- InAlScYN4 [Pmm2, #25]: PET-OMat-S+D3(BJ) (machine-learned potential) unit cell volume (8 atoms) 94.72 Å³